Calculated properties

Compound, Space group, Method, Remark, Result, observed
Mn2FeIr9, P4/mmm, r2SCAN meta-GGA, -, E_above_hull 23 meV per atom; E_coh per atom 6.45 eV atom⁻¹; N(E_F) 0.84 per eV per atom; bare electronic specific heat coefficient γ 23.8 mJ/(mol K²); density 18.89 g/cm3; spin-orbit-corrected formation energy per atom -0.192 eV atom⁻¹, -
LaMgIr, P-62m, r2SCAN meta-GGA, -, E_above_hull 11 meV per atom; E_coh per atom 4.90 eV atom⁻¹; N(E_F) 0.53 per eV per atom; bare electronic specific heat coefficient γ 3.78 mJ/(mol K²); density 8.76 g/cm3; spin-orbit-corrected formation energy per atom -0.620 eV atom⁻¹, -
rhombohedral magnesium selenide (MgSe), No. 160, r2SCAN meta-GGA, -, minimum optical phonon frequency ω_min at the Γ point (imaginary modes negative) 53.06 cm^-1; mean linear expansion coefficient α at 300 K 6.058 ppm/K; mean Gruneisen parameter ⟨γ⟩ (300 K) 0.629; C_P(T = 300 K) 46.00 J/(mol K); entropy at 298.15 K 63.46 J/(mol K), "MgSe (rock salt, Fm-3m): heat capacity 47.98 J/(mol K) (298 K), standard entropy 62.76 J/(mol K) (298 K)"
TaSn2, Fddd, r2SCAN meta-GGA, -, E_above_hull 47 meV per atom; E_coh per atom 4.82 eV atom⁻¹; N(E_F) 0.51 per eV per atom; bare electronic specific heat coefficient γ 3.63 mJ/(mol K²); density 10.36 g/cm3; spin-orbit-corrected formation energy per atom 0.007 eV atom⁻¹, -
tetragonal Cr₂PdV₃, No. 123, r2SCAN meta-GGA, -, E_above_hull 54 meV per atom; E_coh per atom 4.24 eV atom⁻¹; N(E_F) 0.84 per eV per atom; bare electronic specific heat coefficient γ 11.82 mJ/(mol K²); density 7.51 g/cm3, -
Al8C3N4, R-3m, r2SCAN meta-GGA, -, 50 K vibrational entropy 3 J/(mol K); 100 K vibrational entropy 20 J/(mol K); 200 K vibrational entropy 92 J/(mol K); 298 K vibrational entropy 172 J/(mol K); 600 K vibrational entropy 375 J/(mol K); 1000 K vibrational entropy 550 J/(mol K), -
cubic AlCa₂Zn, No. 225, r2SCAN meta-GGA, -, E_above_hull 64 meV per atom; E_coh per atom 2.53 eV atom⁻¹; N(E_F) 0.53 per eV per atom; bare electronic specific heat coefficient γ 5.04 mJ/(mol K²); density 2.84 g/cm3, -
a-Ge₃₅As₃₁Te₃₄, -, r2SCAN+rVV10, a learned potential made the glass, lattice vibrational entropy at 300 K 5.06 k_B per atom; zero-point vibrational energy 24.4 meV per atom, -
vasilite (Pd₁₆S₇), -, r2SCAN meta-GGA, -, constant-pressure heat capacity at 300 K 554 J/(mol K); specific heat capacity at 300 K 0.288 J/(g K); molar electronic heat capacity C_e 9 J/(mol K), -
hexagonal Hf₂N₆NbTa₃, No. 187, PBEsol+DMFT, -, linear specific heat coefficient γ 7.15 mJ/(mol K²), -
tetragonal BiIr₂Y₅, No. 140, r2SCAN meta-GGA, -, E_above_hull 27 meV per atom; E_coh per atom 5.49 eV atom⁻¹; N(E_F) 0.83 per eV per atom; bare electronic specific heat coefficient γ 15.60 mJ/(mol K²); density 8.26 g/cm3; spin-orbit-corrected formation energy per atom -0.831 eV atom⁻¹, -
tetragonal GeScTi, No. 129, PBEsol+DMFT, -, linear specific heat coefficient γ 7.422 mJ/(mol K²), -